First-principles data

When Fe3GaSi2 in P6/mmm (-0.8% biaxial strain in the (0001) plane) is calculated with PBEsol, the magnetic moment per atom is 0.00 μ_B/atom.
When Ca2PdGa3Al4 in P-4m2 is calculated with r2SCAN, the shear modulus G is 36.2 GPa, the Young's modulus is 93.1 GPa, the transverse contraction ratio is 0.28, the crystallographic density D<sub>x</sub> is 4.30 g/cm³, the bulk modulus is 71.6 GPa and the elastic anisotropy index Aᵁ is 0.04.
We ran HISS+SOC on KCuC2 in P4/mmm and found that its theoretical energy gap is 3.34 eV.
We ran r2SCAN on the (01-12) facet of GdNi<sub>3</sub> in R-3m, #166 (terminated by 3 Ni over Gd) and found that its mean in-plane tensile surface stress is 2.0 N/m.
We ran r2SCAN with HSE06 band edges on fluorine incorporated on the oxygen sublattice in BaZn<sub>3</sub>V<sub>2</sub>O<sub>8</sub>(OH)<sub>2</sub> in R-3m, #166 (Wyckoff site 18h, x = 0.16, y = 0.84, z = 0.56) (remark: further charges may be stable; By its imaginary polar vibration the perfect crystal would distort at 0 K, and these numbers are for the undistorted form) and found that its unpaired electron count at charge +1 is 0.00 and its unpaired electron count at charge 0 is 1.
When Ba<sub>4</sub>CaMn<sub>2</sub>MoO<sub>12</sub> in R3m, #160 is calculated with HSE06, the electronic contribution to the dielectric constant is 4.19, the refractive index n is 2.05, the n<sub>max</sub> − n<sub>min</sub> is 0.148, the electronic zero-frequency reflectivity R(0) is 0.118 and the α<sub>el</sub> is 35.4 Å³ per formula unit.
We ran r2SCAN on KTl<sub>2</sub>InBr<sub>4</sub> in P2/m, #10 (-2.4% biaxial strain in (100), no Poisson relaxation) and found that its ε<sub>∞</sub> (isotropic average) is 4.435 and its polarization-averaged long-wavelength refractive index is 2.106.
We ran r2SCAN on Rh<sub>4</sub>Ge<sub>3</sub>As in Pm, #6 and found that its interband contribution to ε<sub>2</sub> at 3 eV is 16 and its interband contribution to ε<sub>2</sub> at 5 eV is 13.
When Li<sub>2</sub>(O<sub>2</sub>)Br<sub>2</sub> in C2/m, #12 is calculated with r2SCAN+rVV10, the atomic volume is 19.6 Å3/atom.
When Sr2AgAu3In4 in P-4m2 is calculated with r2SCAN, the N(E<sub>F</sub>) with SOC is 0.45 per eV per atom.
When ScZrFeRu in F-43m, #216 is calculated with r2SCAN, the mean Bader effective charge Q<sub>B</sub> of Sc is 1.47 e, the mean Bader effective charge Q<sub>B</sub> of Zr is 1.37 e, the mean Bader effective charge Q<sub>B</sub> of Fe is -1.01 e and the mean Bader effective charge Q<sub>B</sub> of Ru is -1.83 e.
When MnAuInTe<sub>3</sub> in Cmcm, #63 is calculated with r2SCAN+rVV10, the Mn local moment is 4.06 μ_B.
When RbZn<sub>2</sub>(HPO<sub>4</sub>)(PO<sub>4</sub>) in P-1, #2 is calculated with r2SCAN shifted to the HSE06 gap, the refractive index extrapolated to infinite wavelength is 1.53, the electronic contribution to the dielectric constant is 2.34, the real part of the complex refractive index at 589 nm is 1.54, the long-wavelength Δn is 0.020, the Δn(589 nm) is 0.021 and the Abbe number is 73.
When V<sub>2</sub>Sn in I4/mmm, #139 is calculated with r2SCAN, the atomic volume is 15.7 Å3/atom.
When CaAg<sub>2</sub>In in Fm-3m, #225 is calculated with HSE06, the E<sub>f</sub> is -0.31 eV/atom.
We ran r2SCAN+U+rVV10 on Ga<sub>2</sub>VCl<sub>8</sub> in C2/c, #15 and found that its mean local plus induced spin moment per V atom is 3 μ_B.
We ran r2SCAN on the (001) facet of La<sub>2</sub>Ni<sub>2</sub>Zn in Immm, #71 (non-spin-polarized) and found that its E<sub>surf</sub> is 0.94 J m⁻².
When YNbO<sub>4</sub> in C2/m, #12 is calculated with TM, the theoretical minimum direct band gap is 3.988 eV. In experiments on YNbO4 (C2/c), the band gap is 4.1 eV.
We ran r2SCAN+rVV10 on VSeS in R-3m, #166 and found that its average atomic basin volume of vanadium from Bader analysis is 9.1 Å3, its average atomic basin volume of selenium from Bader analysis is 26.0 Å3 and its average atomic basin volume of sulfur from Bader analysis is 22.7 Å3.
We ran r2SCAN on La4Pd3Ag in Pmm2 and found that its T<sub>c</sub> (μ* = 0.10) is 1.4 K and its T<sub>c</sub> (μ* = 0.16) is 0.49 K.
We ran r2SCAN+rVV10 with HSE06 band edges on interstitial H in orthorhombic GeS in Pnma (in the growth that favours it most) (remark: further charges may be stable) and found that its defect formation energy at mid-gap is 1.41 eV.
We ran r2SCAN on V<sub>4</sub>AgGaC<sub>2</sub> in P-6m2, #187 and found that its shear modulus G is 97.3 GPa, its Young's modulus is 247 GPa, its transverse contraction ratio is 0.27, its crystallographic density D<sub>x</sub> is 6.93 g/cm³, its bulk modulus is 176 GPa and its elastic anisotropy index Aᵁ is 0.36.
We ran r2SCAN on LaPt<sub>3</sub>B in Imma, #74 and found that its average atomic basin volume of lanthanum from Bader analysis is 20.7 Å3, its average atomic basin volume of platinum from Bader analysis is 20.8 Å3 and its average atomic basin volume of boron from Bader analysis is 7.0 Å3.
When n-type carriers in Mg(H<sub>2</sub>PO<sub>4</sub>)<sub>2</sub>·4H<sub>2</sub>O in P-1, #2 is calculated with r2SCAN + SOC, the absolute Seebeck coefficient S(T = 900 K) at doping level N = 1e+18 cm⁻³ is -549 μV K⁻¹, the absolute Seebeck coefficient S(T = 900 K) at doping level N = 1e+19 cm⁻³ is -352 μV K⁻¹ and the absolute Seebeck coefficient S(T = 900 K) at doping level N = 1e+20 cm⁻³ is -168 μV K⁻¹.